DFT results

Formula  Symmetry  Functional  Frohlich coupling (hole)  Frohlich coupling (electron)
ScAgSe2  P212121  r2SCAN meta-GGA  0.99  1.6
zinc diarsenide  P21/c  r2SCAN meta-GGA  0.16  0.097